First-principles data

compound  theory  remark  vibrational entropy at 300 K [k_B per atom]  zero-point vibrational energy [meV/atom]
amorphous Te-Ge-Sb (40 at.% Ge and 9 at.% Sb, balance Te)  r²SCAN+rVV10  a learned potential made the glass  5.58  20.2